Computed values

compound	space group	method	D_calc [g/cm³]	cohesive energy of the solid [eV atom⁻¹]	density of states at the Fermi energy [per eV per atom]
ThRuGa intermetallic	P-62m	r²SCAN	11.07	5.67	0.66